Computed values

Formula  Symmetry  Method  Remark  Result
K2MoO3S  C2/m  r²SCAN  -  unit-cell volume (28 atoms) 571.8 Å³
tetragonal Ba3Sc2F12  P4/mbm  r2SCAN+rVV10  -  conventional cell volume 493.0 Å³; number of formula units Z 2
tetragonal SnSi5  I-4m2  WC  -  cell volume 269.2 Å³; number of atoms in the cell 12
tetragonal La2Rh2Cd  P4/mbm  r²SCAN  -  cell volume V (Z = 2) 233.1 Å³
ScMgCuP2  P3m1  r²SCAN  -  cell volume V (Z = 1) 87.95 Å³; volume per atom 17.59 Å³
monoclinic YPd2Au8  C2/m  PET-OMAD-S (machine-learned potential)  -  unit cell volume 377.0 Å³; number of atoms in the cell 22
orthorhombic Sr3HfTi2O9  Cmmm  r²SCAN  -  cell volume (Z = 2) 378.5 Å³
monoclinic C5H6N6  P2/c  r2SCAN+rVV10  -  unit cell volume 637.2 Å³; number of formula units Z 4; volume per atom 9.370 Å³
trigonal Ga3AlN3P  P3m1  PET-MAD-S 1.6 (machine-learned potential)  -  volume of the conventional unit cell 105.2 Å³; number of formula units Z 1
cubic Rb2HgPdF6  Fm-3m  r²SCAN  -  unit cell volume 692.8 Å³; number of atoms in the cell 40
MgZnAs2O7  C2  PBE+D3  doubtful: the cell isn't fully relaxed  volume of the conventional unit cell (44 atoms) 535.0 Å³
monoclinic N2S3O2  C2/c  r2SCAN+rVV10  -  volume of the conventional unit cell (28 atoms) 464.2 Å³